Computed values

WC predicts that rhombohedral FeCo (space group No. 166) has a total spin moment of 0.00 μB/formula unit.
r2SCAN gives CsCl-type AgLi (space group No. 221) a magnetic moment of 0.00 μB/formula unit.
r2SCAN gives tetragonal AlZnTi₂ (space group No. 123) (remark: the magnetic order is undecided) a magnetic moment per formula unit of 1.97 μB.
vdW-DF2 predicts that tetragonal AlFeBi₂O₆ (space group No. 123) (remark: another spin order may be lower) has a magnetic moment of 4.27 μB/formula unit.
r2SCAN gives trigonal Al₃AuNi (space group No. 156) a magnetic moment of 0.00 μB per formula unit.
rev-vdW-DF2 predicts that orthorhombic NiPdCoFe₃ (space group No. 38) (remark: another spin order may be lower) has a net magnetic moment of 10.31 μB/formula unit.
vdW-DF2 gives tetragonal PtCoBaP₂ (space group No. 119) (remark: another spin order may be lower) a magnetic moment of 1.64 μB per formula unit.
r2SCAN+rVV10 gives tetragonal Sn₈Al₁₁Cd₈As₂₇ (space group No. 119) a total magnetic moment per formula unit of 0.00 μB.